Calculated properties

At the r2SCAN+U level, CoTlF4 [C2/c, #15] shows a total spin moment of 0.00 μB/formula unit.
At the r2SCAN+U level, FeNa6F8 [Immm, #71] shows a magnetic moment of 4.00 μB/formula unit.
According to PBEsol+SOC, GaFe5Si2 [I4/mmm, #139] (remark: another spin order may be lower) has a total spin moment of 2.95 μB/formula unit.
According to r2SCAN meta-GGA, NaMg2InS4 [I-42m] has a magnetic moment of 0.00 μB/formula unit.
At the r2SCAN+U level, Cu3W2O9 [Pnma] shows a total spin moment of 0.00 μB per formula unit.
According to r2SCAN meta-GGA, Ba2P2Se6 [P21/c, #14] has a net magnetic moment of 0.00 μB/formula unit.
According to PBE+U, Os3Eu2B5 [C2, #5] (remark: other calculations of this phase find no net moment) has a total magnetic moment of 14.03 μB per formula unit.
At the r2SCAN meta-GGA level, LiKSeO3 [Cc, #9] shows a total spin moment of 0.00 μB/formula unit.